DFT results

With PBEsol+DMFT, we obtain for Ti4NiZn(110) in P4/mmm, #123 (6.3 Å thin film) an electronic heat capacity coefficient of 43.500 mJ/(mol K²).
Calculations on VCo4Ga3 in Cmcm (at 10 GPa) with PBEsol+DMFT yield an electronic heat capacity coefficient of 36.784 mJ/(mol K²).